| formula | symmetry | case | method | result |
|---|---|---|---|---|
| InZnNi6 | P4/mmm | - | r2SCAN | avg. Bader charge (Ni) -0.14 e; avg. Bader charge (Zn) 0.32 e; avg. Bader charge (In) 0.54 e |
| C6H6Br2 | P3_221 | - | r²SCAN+rVV10 | hole effective mass m_h* in the (001) plane 24 m_0; effective mass of holes in the c direction 3.1 m_0 |
| TaS3 | P2_1/m | - | r²SCAN+rVV10 | unscreened free-electron (Drude) plasma energy 5.19 eV; lowest principal unscreened plasma frequency 1.28 eV; energy of the lowest-lying plasmon 2.93 eV; transparency bandwidth above the plasmon resonance 0.00 eV; fraction of incident sunlight absorbed by an opaque specimen 56 % |
| InLiRbBr3 | P2_1/m | - | r²SCAN+rVV10 | splitting of the top two valence bands 0.33 eV |
| AgMgY3 | Cmcm | - | r2SCAN | saturation magnetization 0.12 T; spin polarization P at the Fermi energy 12 % |
| tetradymite-type Sb2Te2Se | R-3m | conduction electrons | HSE06 with spin–orbit coupling | peak relaxation-time-normalized power factor at room temperature with S at least 100 μV K⁻¹ in absolute value 1.2 ×10¹⁰ W/(m K² s) |
| Y4PNS2 | P2/m | - | r2SCAN | interband contribution to ε_2 at 0.5 eV 33; interband contribution to ε_2 at 0.75 eV 18; interband contribution to ε_2 at 1 eV 8.7; interband contribution to ε_2 at 1.25 eV 6.2; interband contribution to ε_2 at 1.5 eV 4.2; interband contribution to ε_2 at 2 eV 2.7 |
| Sr4Ti5Si4O22 | C2/m | - | GW (G0W0@r²SCAN) | theoretical direct band gap 4.51 eV; Z factor at the valence band edge 0.75; QP weight at the CBM 0.76; theoretical band gap including spin-orbit coupling 4.50 eV; theoretical lowest direct bandgap including spin-orbit interaction 4.51 eV |
| PtMg6 | Cmcm | - | r2SCAN | bulk modulus 56 GPa |
| AuTlH2F8 | P-1 | - | r²SCAN+rVV10 | m_e* at 14° from [1−10] 0.52 m_0; m_e* at 31° from [111] 0.72 m_0; m_e* at 5° from [11−1] 0.91 m_0 |
| AlGaZnGeN4 | Pc | - | HSE06 | average volume per atom 11.1 Å3/atom |
| BiSn4In2Ni6Sb | P1 | - | r2SCAN | average volume per atom 18.1 Å3/atom |